Computed values

[a fit to the RPA's screening (on r2SCAN's bands)] cubic GaSb: range-separation parameter of the model dielectric function = 1.16 Å⁻¹
[HSE06] ZnGeAsP (I2₁2₁2₁): theoretical bandgap = 1.6 eV
[r2SCAN] Zr2TiNiPd3As4 (Pm): worst-axis resistivity scaling figure of merit ρ_0 × λ = 285 ×10⁻¹⁶ Ω m²
[r2SCAN] Y₄CuSe₃ (I4/mmm): Y 4d orbital occupancy per atom = 2.2, occupied Y 4d band center relative to the Fermi level = -2.66 eV, Cu 3d orbital occupancy per atom = 9.7, occupied Cu 3d band center relative to the Fermi level = -2.95 eV, Se 4p orbital occupancy per atom = 4.6, occupied Se 4p band center relative to the Fermi level = -4.69 eV